First-principles data

C4H3O2N2I [P21, #4] by r²SCAN+rVV10 -> conventional cell volume (24 atoms) 297.1 Å³
HO3PoRb [P-1, #2] by r²SCAN -> conventional cell volume 203.8 Å³, number of atoms in the cell 12